Cr1 Fe5 Rh6 in Immm by DFT-r2SCAN => plasma frequency 3.81 eV, rms Fermi velocity 4.06 ×10⁵ m/s, resistivity times mean free path 20.0 ×10⁻¹⁶ Ω m², lowest plasma frequency 3.66 eV, highest plasma frequency 4.03 eV, resistivity times mean free path along best axis 18.0 ×10⁻¹⁶ Ω m²
Ag1 Cu3 in C2/m by DFT-r2SCAN => plasma frequency 7.75 eV, rms Fermi velocity 10.5 ×10⁵ m/s, resistivity times mean free path 8.90 ×10⁻¹⁶ Ω m², lowest plasma frequency 7.49 eV, highest plasma frequency 7.92 eV, resistivity times mean free path along best axis 8.32 ×10⁻¹⁶ Ω m²
Bi1 In6 Sn2 in C2/c by DFT-r2SCAN => plasma frequency 4.05 eV, rms Fermi velocity 6.31 ×10⁵ m/s, resistivity times mean free path 20.7 ×10⁻¹⁶ Ω m², lowest plasma frequency 3.91 eV, highest plasma frequency 4.22 eV, resistivity times mean free path along best axis 19.4 ×10⁻¹⁶ Ω m²
Ir1 Ni3 in Cmmm by DFT-r2SCAN => plasma frequency 6.15 eV, rms Fermi velocity 4.13 ×10⁵ m/s, resistivity times mean free path 6.19 ×10⁻¹⁶ Ω m², lowest plasma frequency 5.48 eV, highest plasma frequency 7.16 eV, resistivity times mean free path along best axis 4.76 ×10⁻¹⁶ Ω m²
Mn1 Ni1 Se4 in P2/m by r2SCAN+rVV10 => plasma frequency 2.30 eV, rms Fermi velocity 3.57 ×10⁵ m/s, resistivity times mean free path 34.2 ×10⁻¹⁶ Ω m², lowest plasma frequency 2.10 eV, highest plasma frequency 2.40 eV, resistivity times mean free path along best axis 30.6 ×10⁻¹⁶ Ω m²
Ba2Ca2Zn in I4/mmm by DFT-r2SCAN => plasma frequency 2.90 eV, rms Fermi velocity 4.30 ×10⁵ m/s, resistivity times mean free path 26.5 ×10⁻¹⁶ Ω m², lowest plasma frequency 2.00 eV, highest plasma frequency 3.26 eV, resistivity times mean free path along best axis 21.0 ×10⁻¹⁶ Ω m²
Ag1 Ga1 Mg6 in I4/mmm by DFT-r2SCAN => plasma frequency 6.93 eV, rms Fermi velocity 10.5 ×10⁵ m/s, resistivity times mean free path 11.1 ×10⁻¹⁶ Ω m², lowest plasma frequency 6.84 eV, highest plasma frequency 7.11 eV, resistivity times mean free path along best axis 10.7 ×10⁻¹⁶ Ω m²
Ag2 Si2 Y1 in I4/mmm by DFT-r2SCAN => plasma frequency 4.46 eV, rms Fermi velocity 8.61 ×10⁵ m/s, resistivity times mean free path 21.7 ×10⁻¹⁶ Ω m², lowest plasma frequency 4.23 eV, highest plasma frequency 4.57 eV, resistivity times mean free path along best axis 21.1 ×10⁻¹⁶ Ω m²
Au2 Ca5 Cd1 in I4/mcm by DFT-r2SCAN => plasma frequency 3.15 eV, rms Fermi velocity 4.10 ×10⁵ m/s, resistivity times mean free path 21.5 ×10⁻¹⁶ Ω m², lowest plasma frequency 2.92 eV, highest plasma frequency 3.26 eV, resistivity times mean free path along best axis 20.3 ×10⁻¹⁶ Ω m²
Au1 C2 Zn1 Zr4 in P-6m2 by DFT-r2SCAN => plasma frequency 3.15 eV, rms Fermi velocity 3.19 ×10⁵ m/s, resistivity times mean free path 18.5 ×10⁻¹⁶ Ω m², lowest plasma frequency 1.92 eV, highest plasma frequency 3.61 eV, resistivity times mean free path along best axis 14.2 ×10⁻¹⁶ Ω m²
La3 Ni1 Pd1 in P21/m by DFT-r2SCAN => plasma frequency 2.20 eV, rms Fermi velocity 2.50 ×10⁵ m/s, resistivity times mean free path 27.4 ×10⁻¹⁶ Ω m², lowest plasma frequency 1.87 eV, highest plasma frequency 2.69 eV, resistivity times mean free path along best axis 19.5 ×10⁻¹⁶ Ω m²
Co1 Cu1 Ti1 in Cmcm by DFT-r2SCAN => plasma frequency 3.61 eV, rms Fermi velocity 2.92 ×10⁵ m/s, resistivity times mean free path 12.2 ×10⁻¹⁶ Ω m², lowest plasma frequency 3.04 eV, highest plasma frequency 3.92 eV, resistivity times mean free path along best axis 10.1 ×10⁻¹⁶ Ω m²